tetragonal FeCo2PtN (space group No. 123) (biaxial ε∥ = -1%, (001) plane) was studied in TPSS, where its DOS within ~0.2 eV of EF equals 0.613 states/eV per atom, its spin polarisation near the Fermi level equals -62.29 % and its largest local magnetic moment (spin contribution) equals 2.592 Bohr magnetons.

triclinic C26H20N6 (space group No. 2) was studied in r2SCAN+rVV10, where its hole mass 8° off the c-axis equals 2.2 mₑ, its effective mass of holes at 28° to the bc-plane normal equals 6.0 mₑ and its mh* at 13° from [1−10] equals 10 mₑ.

monoclinic At2Br (space group No. 5) was studied in rVV10, where its wavenumber of the lowest-lying optical phonon at the Brillouin zone centre (negative if imaginary) equals 16.63 1/cm.

Ni5SnSe2 (space group I4/mmm) was studied in PBEsol+DMFT, where its maximum long-time d-shell magnetic moment in the paramagnetic phase equals 0.099 Bohr magnetons, its maximum equal-time d-shell moment equals 1.019 Bohr magnetons and its ratio of the quasiparticle effective mass to the band mass equals 1.420.

half-Heusler TbNiSb was studied in r2SCAN meta-GGA, where its shear modulus of elasticity equals 62 GPa and its Young modulus equals 153 GPa.

Within r2SCAN+rVV10, monoclinic PbPtO4 (space group No. 12) is found to have an effective mass of electrons in the layer plane of 1.1 mₑ, an electron DOS effective mass of 0.93 mₑ, a Nc at 300 K of 2.3e+19 cm^-3, an energy of the next conduction band above the lowest one of 1.78 eV, an effective mass (holes) of 1.9 mₑ and an in-plane hole effective mass of 1.9 mₑ.

Within r2SCAN meta-GGA, orthorhombic Ra2AgF8 (space group No. 71) is found to have an E_hull of 34 meV atom⁻¹, an atomisation energy per atom of 3.86 eV per atom, a calculated density of 6.64 g/cc and a heat of formation with spin-orbit effects included of -2.691 eV per atom.

hexagonal Li3N(11-20) on an orthorhombic K2S3(110) substrate, coincidence cell 2 was studied in r2SCAN+rVV10 with HSE06 band edges, where its valence band lineup (Li3N measured from K2S3) equals 1.34 eV and its conduction band lineup (Li3N measured from K2S3) equals 0.976 eV.